## HfZr2TaN4 (space group P2/m)
PET-OMat-S (machine-learned potential) results
formation enthalpy: -1.60 eV atom⁻¹

## monoclinic Fe2NbBr8 (space group C2/m, #12)
r²SCAN+U+rVV10 results
formation enthalpy: -0.81 eV atom⁻¹

## CaTaO2N (space group Pmc21)
rVV10 results
formation enthalpy: -2.60 eV atom⁻¹

## tetragonal Y2AuIn (space group P4/mmm, #123)
BEEF-vdW results
formation enthalpy: -0.66 eV atom⁻¹

## BiCu2RuO6 (space group C2/c)
r²SCAN+U results
formation enthalpy: -0.97 eV atom⁻¹

## monoclinic ScHfFeGe2 (space group C2/m, #12)
r²SCAN results
formation enthalpy: -0.57 eV atom⁻¹

## CuTi3N2 (space group P63/mmc)
r²SCAN results
formation enthalpy: -1.31 eV atom⁻¹

## cubic ordered HfGe0.25Sn0.75 (space group P-43m, #215)
r²SCAN+rVV10 results
formation enthalpy: 0.63 eV atom⁻¹

## orthorhombic MnTiVO4 (space group Imma, #74)
r²SCAN+U results
formation enthalpy: -2.65 eV atom⁻¹

## tetragonal TiNbAu (space group P4/nmm, #129)
HSE06 results
formation enthalpy: -0.29 eV atom⁻¹

## orthorhombic Ta3Ru (space group Cmcm, #63)
optB86b-vdW results
remark: doubtful: it includes the strain energy of another functional's geometry
formation enthalpy: -0.23 eV atom⁻¹

## cubic Fe4O4(AsO4)3 (space group P-43m, #215)
r²SCAN+U results
formation enthalpy: -1.18 eV atom⁻¹

## monoclinic Cu3(TeO3)2Cl2 (space group C2/m, #12)
r²SCAN+U+rVV10 results
formation enthalpy: -0.96 eV atom⁻¹

## monoclinic CaNbF6 (space group C2, #5)
r²SCAN results
formation enthalpy: -3.62 eV atom⁻¹

## tetragonal PdNiGe (space group P4/nmm, #129)
RPA@r²SCAN results
formation enthalpy: -0.44 eV atom⁻¹

## orthorhombic Y2Co2Al (space group Cmmm, #65)
r²SCAN results
formation enthalpy: -0.24 eV atom⁻¹